First-principles data

We ran PET-MAD-S 1.6 (machine-learned potential) on AlIn2GaAs4 [P-42m] and found that its cell volume V (8 atoms) is 204.2 Å³ and its volume per atom is 25.52 Å³.